Crystal; Symmetry; Case; Theory; Sommerfeld coefficient γ [mJ/(mol K²)]; measured
NaRh3B; #191; -; PBEsol+DMFT; 13.565; -
Co2CrSe4; P-42m; on the lattice of Co2CrS4; PBEsol+DMFT; 36.337; -
Nb2RuAl3; P63/mmc; -; PBEsol+DMFT; 11.448; -
Ta2NbVN4(11-20) surface; #187; 4.3 Å thick film; PBEsol+DMFT; 12.288; -
IrRh2Zn(100) surface; #119; 3.8 Å thick film; PBEsol+DMFT; 14.080; -
anti-CdI2-type Ti2O; -; -0.5% [0001] uniaxial strain; PBEsol+DMFT; 2.904; -
ZrV4W; #216; P = 9 GPa; PBEsol+DMFT; 29.712; -
ScHfRhCo(110) surface; #216; 4.5 Å thick film; PBEsol+DMFT; 11.776; -
MoVPt2S8; #3; -; PBEsol+DMFT; 22.37; -
D022 VPt3; I4/mmm; -3% uniaxial strain along [001]; PBEsol+DMFT; 14.516; -
Zr3PdNiCuAl3; #174; -0.75% (11-20) biaxial strain; PBEsol+DMFT; 11.943; -
Ti4CuZn; #123; -; PBEsol+DMFT; 13.536; -
VSi2; #63; -; PBEsol+DMFT; 4.953; VSi2 (P6222): Sommerfeld coefficient = 6.06 mJ/(mol K²) (low-temperature specific heat)
NbVNi12In2; I4/mmm; -; PBEsol+DMFT; 8.00; -
LaCoSi; #129; keeping the YCoSi lattice; PBEsol+DMFT; 7.554; -
CaFeSb2; #129; P = 3 GPa; PBEsol+DMFT; 10.512; -
HfTiNbPd; #99; -; PBEsol+DMFT; 9.544; -
Ba2V2Ni2AsP3; #5; -; PBEsol+DMFT; 62.85; -
MnZnSi; #139; -; PBEsol+DMFT; 10.023; -
Co3Al2Ge2; #71; -; PBEsol+DMFT; 7.700; -
Sc3Pd2Ag; #123; -; PBEsol+DMFT; 10.410; -
CoPt; #164; -; PBEsol+DMFT; 44.84; -
Nb2Mn3Al; P63/mmc; -; PBEsol+DMFT; 64.14; -
L10 NiPt; -; -; PBEsol+DMFT; 15.002; Pt0.5Ni0.5 (alloy, disordered fcc, Fm-3m): Sommerfeld coefficient = 12.81 mJ/(mol K²) (polycrystal, disordered, low-temperature specific heat)